Computed values

At the r²SCAN+U level, MnInZrF7 (Cmcm) shows a percentage change in lattice constant a for a volume change of 1% of 0.24, a percentage b-axis strain at 1% volumetric strain of 0.50 and a percentage change in lattice constant c for a volume change of 1% of 0.26. At the r2SCAN level, Fe6Si2B (P-62m) shows a percentage change in lattice constant a for a volume change of 1% of 0.28 and a percentage change in lattice constant c for a volume change of 1% of 0.45. At the r²SCAN+rVV10 level, lucabindiite (KAs4O6Cl) shows a percentage change in lattice constant a for a volume change of 1% of 0.12 and a percentage change in lattice constant c for a volume change of 1% of 0.75. According to r2SCAN, BiScS3 (R3c) has a percentage change in lattice constant a for a volume change of 1% of 0.28 and a percentage change in lattice constant c for a volume change of 1% of 0.44. At the r2SCAN level, chalcopyrite CdGeP2 shows a percentage change in lattice constant a for a volume change of 1% of 0.31 and a percentage change in lattice constant c for a volume change of 1% of 0.37.